Hf4Ir7Ga6 in Im-3m by DFT (r2SCAN) → interband ε2 (0.5 eV) 37, interband ε2 (0.75 eV) 23, interband ε2 (1 eV) 23, interband ε2 (1.25 eV) 17, interband ε2 (1.5 eV) 15, interband ε2 (2 eV) 23
CsSbClF3 in I-42m, holes in the valence band by r2SCAN + SOC → highest power factor over relaxation time (300 K) 7.7 ×10¹⁰ W/(m K² s), highest power factor over relaxation time (600 K) 9.0 ×10¹⁰ W/(m K² s), highest power factor over relaxation time (900 K) 7.8 ×10¹⁰ W/(m K² s)
Mg4RuPtGe2 in P-6m2 by DFT (r2SCAN) → reflectance (450 nm) 48 %, reflectance (550 nm) 47 %, reflectance (633 nm) 49 %, reflectance (650 nm) 48 %
SrAg4Al6 in P-6m2 by DFT (r2SCAN) → states at the Fermi level per eV per atom of its element (Sr 4d) 0.34, states at the Fermi level per eV per atom of its element (Ag 4d) 0.040, states at the Fermi level per eV per atom of its element (Al 3p) 0.27
Pt5Cu in Cmmm by DFT (r2SCAN) → resistivity times mean free path along worst axis 10.6 ×10⁻¹⁶ Ω m²
C5H12ClN in P21/c by r2SCAN+rVV10 → electrons per atom (filled shells, Cl 3p) 5.7, band centre from the valence band top (filled shells, Cl 3p) -0.78 eV
Nd14Cu2P6S7 in P63/mmc by DFT (r2SCAN) → volume 24.3 Å³/atom
RhIn3 in P42/mnm by r2SCAN + SOC (remark: The undoped crystal's own electrons and holes change the coefficient by 10 μV/K or more up to 10²¹ per cm³ at 300 K, up to 10²¹ at 600 K and up to 10²¹ at 900 K, and the second set's often at heavier doping and lower temperature too. Those values, of which some even have their sign reversed, hang on the overlap, and on giving electrons and holes the same relaxation time. HSE06 gives these bands no gap) → undoped Seebeck coefficient (a, 300 K) -10 μV/K, undoped Seebeck coefficient (a, 600 K) -21 μV/K, undoped Seebeck coefficient (a, 900 K) -33 μV/K, undoped Seebeck coefficient (c, 300 K) 9 μV/K, undoped Seebeck coefficient (c, 600 K) 13 μV/K, undoped Seebeck coefficient (c, 900 K) 7 μV/K